Q: What does rev-vdW-DF2 give for Ba3Ti2O7 (space group Fmm2)?
A: The volume of the conventional unit cell (Z = 4) is 706.6 Å³ and the volume per atom is 14.72 Å³.

Q: What does mBEEF give for BaMoO4 (space group P21/m)?
A: The volume of the conventional unit cell (Z = 2) is 215.8 Å³ and the volume per atom is 17.98 Å³.